{"compound": "tetragonal Ba2Zn3Ga5", "space_group": "P-4m2, tetragonal", "method": "r2SCAN", "Ba 5d projected DOS at the Fermi level (states/eV per Ba atom)": 0.57, "Zn 3d projected DOS at the Fermi level (states/eV per Zn atom)": 0.010, "Ga 4s projected DOS at the Fermi level (states/eV per Ga atom)": 0.048, "Ga 4p projected DOS at the Fermi level (states/eV per Ga atom)": 0.34}
{"compound": "ZrPd9Bi2", "space_group": "P4/mmm", "method": "r2SCAN", "Zr 4d projected DOS at the Fermi level (states/eV per Zr atom)": 0.55, "Pd 4d projected DOS at the Fermi level (states/eV per Pd atom)": 0.42, "Bi 6s projected DOS at the Fermi level (states/eV per Bi atom)": 0.051, "Bi 6p projected DOS at the Fermi level (states/eV per Bi atom)": 1.14}
{"compound": "hexagonal Ti4C2SbAs", "space_group": "P-6m2, hexagonal", "method": "r2SCAN", "Ti 3d projected DOS at the Fermi level (states/eV per Ti atom)": 0.81, "C 2p projected DOS at the Fermi level (states/eV per C atom)": 0.089, "Sb 5s projected DOS at the Fermi level (states/eV per Sb atom)": 0.046, "Sb 5p projected DOS at the Fermi level (states/eV per Sb atom)": 0.50, "As 4s projected DOS at the Fermi level (states/eV per As atom)": 0.013, "As 4p projected DOS at the Fermi level (states/eV per As atom)": 0.26}
{"compound": "Y2FeCuC", "space_group": "P4/mmm", "method": "r2SCAN", "Y 4d projected DOS at the Fermi level (states/eV per Y atom)": 0.50, "Fe 3d projected DOS at the Fermi level (states/eV per Fe atom)": 0.39, "Cu 3d projected DOS at the Fermi level (states/eV per Cu atom)": 0.075, "C 2p projected DOS at the Fermi level (states/eV per C atom)": 0.061}
{"compound": "tetragonal Sc4HfRh5", "space_group": "P4/mmm, tetragonal", "method": "r2SCAN", "Sc 3d projected DOS at the Fermi level (states/eV per Sc atom)": 0.35, "Hf 5d projected DOS at the Fermi level (states/eV per Hf atom)": 0.53, "Rh 4d projected DOS at the Fermi level (states/eV per Rh atom)": 0.42}
{"compound": "orthorhombic SrAuSn4", "space_group": "Cmcm, orthorhombic", "method": "r2SCAN", "Sr 4d projected DOS at the Fermi level (states/eV per Sr atom)": 0.27, "Au 5d projected DOS at the Fermi level (states/eV per Au atom)": 0.099, "Sn 5s projected DOS at the Fermi level (states/eV per Sn atom)": 0.077, "Sn 5p projected DOS at the Fermi level (states/eV per Sn atom)": 0.42}
{"compound": "orthorhombic TlCu4F7", "space_group": "Immm, orthorhombic", "method": "r2SCAN+U", "Tl 6s projected DOS at the Fermi level (states/eV per Tl atom)": 0.003, "Tl 6p projected DOS at the Fermi level (states/eV per Tl atom)": 0.018, "Cu 3d projected DOS at the Fermi level (states/eV per Cu atom)": 0.94, "F 2p projected DOS at the Fermi level (states/eV per F atom)": 0.088}
{"compound": "hexagonal Mn4AuGaN2", "space_group": "P-6m2, hexagonal", "method": "r2SCAN", "Mn 3d projected DOS at the Fermi level (states/eV per Mn atom)": 0.47, "Au 5d projected DOS at the Fermi level (states/eV per Au atom)": 0.11, "Ga 4s projected DOS at the Fermi level (states/eV per Ga atom)": 0.11, "Ga 4p projected DOS at the Fermi level (states/eV per Ga atom)": 0.38, "N 2p projected DOS at the Fermi level (states/eV per N atom)": 0.23}